Simulation summary

Formula & Symmetry & Case & Theory & Remark & Result & measured \\
\hline
Cl1 H2 O2 Pu1 & P2_1/m, No. 11 & - & r2SCAN & - & conduction-band effective mass along b 2.7 m_e; conduction-band effective mass along c 12 m_e & - \\
Bi1 Ca1 La1 Te1 & R3m, No. 160 & electrons & r2SCAN + spin-orbit coupling & The undoped crystal's own electrons and holes change the coefficient by 10 μV/K or more up to 10¹⁸ per cm³ at 300 K, up to 10¹⁹ at 600 K and up to 10²⁰ at 900 K, and the second set's often at heavier doping and lower temperature too. Those values hang on the gap, and on giving electrons and holes the same relaxation time. r2SCAN usually makes a gap too narrow. HSE06 gives these bands a gap of 0.14 eV & Seebeck coefficient α for a doping density of 1e+18/cm³ at 300 K -239 uV/K; Seebeck coefficient α for a doping density of 1e+19/cm³ at 300 K -268 uV/K; Seebeck coefficient α for a doping density of 1e+20/cm³ at 300 K -108 uV/K; Seebeck coefficient α for a doping density of 1e+21/cm³ at 300 K -28 uV/K & - \\
phosphorus(V) nitride & Pnnm, No. 58 & - & r2SCAN & - & magnetization M 0.00 μ_B/atom & - \\
Co2 Pt1 Sc4 Zn1 & R-3m, No. 166 & - & r2SCAN & - & largest sphere-integrated spin magnetisation 1.50 Bohr magnetons & - \\
Al1 Fe1 Sb6 & C2/m, No. 12 & - & r2SCAN+rVV10 & - & iron 3d occupation number per atom 7.0; E_F-referenced center of mass of the occupied Fe 3d partial DOS -1.82 eV; aluminum 3p occupation number per atom 2.2; antimony 5s occupation number per atom 1.7; E_F-referenced center of mass of the occupied Sb 5s partial DOS -9.30 eV; antimony 5p occupation number per atom 3.3 & - \\
Ge7 In1 Zr4 & I-4m2, No. 119 & - & r2SCAN & - & 4d-projected local density of states at the Fermi level per eV per zirconium atom 0.41; 5s-projected local density of states at the Fermi level per eV per indium atom 0.009; 5p-projected local density of states at the Fermi level per eV per indium atom 0.12; 4s-projected local density of states at the Fermi level per eV per germanium atom 0.020; 4p-projected local density of states at the Fermi level per eV per germanium atom 0.11 & - \\
AlAsS4 & I222 & - & r2SCAN+rVV10 and r2SCAN & - & α_e 0.840; conduction-band polaron binding energy 43 meV; e⁻ polaron eff. mass 1.1 m_e; Fröhlich polaron coupling constant for holes 1.13; stabilisation energy of the hole polaron 57 meV; hole polaron effective mass 2.2 m_e & - \\
Au4 Ba3 Mg7 & C2/m, No. 12 & - & r2SCAN & - & average volume per atom 26.2 Å3/atom & - \\
Ga3 Pt1 Zr2 & Fmmm, No. 69 & - & r2SCAN & - & resistivity–mean free path product along the worst axis 33.6 ×10⁻¹⁶ Ω m²; spin polarization P of the electric current -3 % & - \\
rhenium(IV) bromide & C2/m, No. 12 & - & r2SCAN+rVV10 & - & hole effective mass along b 0.67 m_e; effective mass of holes at 7° to the c-axis 2.2 m_e; m* of holes at 7° from the normal to (100) 5.6 m_e & - \\
La3 Sb2 Te1 & Immm, No. 71 & - & r2SCAN+rVV10 & - & V_zz(Sb) 1.14 ×10²¹ V/m²; asymmetry parameter η of the Sb EFG tensor 0.84; absolute value of the nuclear quadrupole coupling constant of antimony 15.0 MHz; max. NQR freq. (Sb) 4.06 MHz; V_zz(Te) -2.07 ×10²¹ V/m²; asymmetry parameter η of the Te EFG tensor 0.81 & - \\
iron(III) oxyfluoride & Pmmn, No. 59 & - & r2SCAN+U+rVV10 & - & E_hull 63 meV/atom; volumetric mass density 4.58 g/cm^3 & FeOF (rutile, P42/mnm): density 4.53 g/cm³ (directly observed density) \\